Simulation summary

Q: What does DFT (r2SCAN) give for Ag2Ir2O7 (Fd-3m)?
A: The volume of the conventional unit cell (Z = 8) is 1023 Å³.

Q: What does r²SCAN+rVV10 give for C<sub>16</sub>H<sub>18</sub>O<sub>8</sub>Zn (C2, #5)?
A: The volume of the conventional unit cell is 757.7 Å³ and the number of atoms in the cell is 86.

Q: What does CHGNet 0.3.0 (machine-learned potential) give for Ga<sub>2</sub>InAlP<sub>4</sub> (I-42m, #121)?
A: The volume of the conventional unit cell is 349.6 Å³ and the number of formula units Z is 2.

Task: estimate the PBE+D3(BJ) result for ordered In<sub>0.5</sub>Ga<sub>1.5</sub>O<sub>3</sub> (R3, #146).
Answer: volume of the conventional unit cell (hexagonal axes) 323.3 Å³ and number of atoms in the cell 30